First-principles data

crystal	symmetry	functional	result
AuF3Lu2S2	R-3m	HSE06	magnetic moment 0.00 μB per formula unit
NaO6TaW	Pnma	r²SCANh	magnetic moment per formula unit 0.00 μB